Calculated properties

formula  symmetry  theory  DFT+SOC formation energy [eV per atom]  DOS at E_F with SOC [per eV per atom]
CmTe2  P4/nmm  r²SCAN+rVV10  -1.307  0.18